DFT results

| Crystal | Space group | System | Method | Remark | Midgap formation energy [eV] |
|---|---|---|---|---|---|
| rhombohedral ZnInPS | R3m, #160 | nitrogen-for-sulfur substitution, at the allowed chemical potentials that minimize its formation energy | r2SCAN with HSE06 band edges | - | 1.62 |
| orthorhombic Ba$_2$AsSe$_3$Br | Pnma, #62 | bromine-on-selenium antisite, Wyckoff 8d, x = 0.21, y = 0.0, z = 0.42, optimal growth conditions for forming this defect | r2SCAN+rVV10 with HSE06 band edges | - | 1.16 |
| monoclinic rhodium diarsenide (RhAs$_2$) | P2$_1$/c, #14 | nitrogen-for-arsenic substitution, Wyckoff position 4e (0.16, 0.13, 0.82), at the chemical potential limit most favorable to the defect | r2SCAN with HSE06 band edges | - | 3.31 |
| RuTe2 | Pa-3 | F on Te's site, in the growth that favours it most | r2SCAN with HSE06 band edges | - | 1.67 |
| FeSi-type ruthenium monosilicide | P2$_1$3, #198 | phosphorus-for-silicon substitution, at the allowed chemical potentials that minimize its formation energy | r2SCAN with HSE06 band edges | further charges may be stable | 0.50 |
| monoclinic IrSb$_2$ | P2$_1$/c, #14 | selenium-for-antimony substitution, Wyckoff position 4e (0.16, 0.64, 0.32), at the chemical potential limit most favorable to the defect | r2SCAN with HSE06 band edges | further charges may be stable | 0.54 |
| AgBi4F13 | I-4 | F vacancy, site 8g at 0.07 0.36 0.89, in the growth that favours it most | r2SCAN with HSE06 band edges | further charges may be stable | 1.46 |
| CaMgP2O7 | P-1 | N on O's site, site 2i at 0.22 0.89 0.02, in the growth that favours it most | r2SCAN with HSE06 band edges | - | 0.87 |
| YAG garnet | - | chromium-for-aluminum substitution, Wyckoff 16a (0, 0, 0), at the chemical potential limit that most favors the defect | r2SCAN with HSE06 band edges | - | 0.06 |
| B4 magnesium selenide | - | hydrogen at an interstitial site, at the allowed chemical potentials that minimize its formation energy | r2SCAN+rVV10 with HSE06 band edges | - | 1.89 |
| tetragonal PZT 50/50 (Pb$_2$ZrTiO$_6$) | I4mm, #107 | vacancy on the oxygen sublattice, Wyckoff 2a (0, 0, 0.45), at the chemical potential limit that most favors the defect | r2SCAN with HSE06 band edges | further charges may be stable | 0.42 |
| tetragonal MgCd$_2$ZnTe$_4$ | I$\bar{4}$, #82 | aluminum-for-zinc substitution, at the allowed chemical potentials that minimize its formation energy | r2SCAN+rVV10 with HSE06 band edges | - | -0.07 |
| orthorhombic Mg$_2$GaSbN$_4$ | Pmn2$_1$, #31 | vacancy on the gallium sublattice, in equilibrium with the competing phases the host would decompose into | r2SCAN with HSE06 band edges | further charges may be stable | 4.69 |
| triclinic BiCuW$_2$O$_8$ | P$\bar{1}$, #2 | magnesium-for-copper substitution, at the allowed chemical potentials that minimize its formation energy | r2SCAN with HSE06 band edges | further charges may be stable | 0.97 |
| barylite-1O (BaBe$_2$Si$_2$O$_7$) | - | vacancy on the beryllium sublattice, at the allowed chemical potentials that minimize its formation energy | r2SCAN with HSE06 band edges | further charges may be stable | 0.95 |
| ZnSc2S4 | Fd-3m | N on S's site, in the growth that favours it most | r2SCAN with HSE06 band edges | - | 2.01 |
| clinopyroxene CaZnGe2O6 | C2/c | Li on Ca's site, in the growth that favours it most | r2SCAN with HSE06 band edges | further charges may be stable | 0.96 |
| B-tantalum pentoxide | C2/c, #15 | gold-for-tantalum substitution, at the allowed chemical potentials that minimize its formation energy | r2SCAN with HSE06 band edges | - | 4.23 |
| orthorhombic LiCa$_7$Ge$_3$H$_3$ | Pnma, #62 | calcium-on-lithium antisite, at the allowed chemical potentials that minimize its formation energy | r2SCAN with HSE06 band edges | - | 0.43 |
| SI2O6 | C2/c | O vacancy, site 8f at 0.22 0.49 0.14, in equilibrium with the phases into which the crystal would decompose | r2SCAN+rVV10 with HSE06 band edges | - | 0.66 |
| kyawthuite (bismuth antimonate) | - | tin-for-bismuth substitution, at the allowed chemical potentials that minimize its formation energy | r2SCAN with HSE06 band edges | - | 1.81 |
| tetragonal AgCuGa$_2$Se$_4$ | I$\bar{4}$, #82 | vacancy on the gallium sublattice, Wyckoff 2d, x = 0, y = 0.5, z = 0.75, most favourable chemical potentials for this defect | r2SCAN with HSE06 band edges | further charges may be stable | 1.37 |
| triclinic sodium dipotassium citrate (C$_6$H$_5$K$_2$NaO$_7$) | P$\bar{1}$, #2 | nitrogen-for-oxygen substitution, 2i, frac. coords. 0.41 0.09 0.2, atomic μ fixed by the host's decomposition phases | r2SCAN+rVV10 with HSE06 band edges | - | 2.40 |
| akimotoite (MgSiO3) | R-3 | F on O's site, in the growth that favours it most | r2SCAN with HSE06 band edges | - | 0.90 |